DFT results

Ca2RhGa [P21/m]
functional: r²SCAN
energy above the hull (EAH): 39 meV per atom
cohesive energy (E_coh): 3.66 eV/atom
D(EF): 0.51 per eV per atom
band value of the electronic specific heat coefficient: 4.76 mJ/(mol K²)
mass density: 4.28 g/cm³

YScCuAg [P4mm]
functional: r²SCAN
energy above the hull (EAH): 36 meV per atom
cohesive energy (E_coh): 3.99 eV/atom
D(EF): 0.61 per eV per atom
band value of the electronic specific heat coefficient: 5.72 mJ/(mol K²)
mass density: 6.25 g/cm³

PtRh2 [P-3m1], same cell size and shape as PtPd2
functional: PBEsol+DMFT
electronic specific heat coefficient Cel/T: 14.595 mJ/(mol K²)

CdY2Ag [Fm-3m]
functional: r²SCAN
frequency of the lowest Γ-point optical mode (negative values denote imaginary frequencies): 62.28 cm-1
average linear thermal expansion coefficient at 300 K: 12.84 ppm/°C
mean Gruneisen parameter ⟨γ⟩ (300 K): 1.546
CP(T = 300 K): 101.68 J/(mol K)
S_298.15: 189.04 J/(mol K)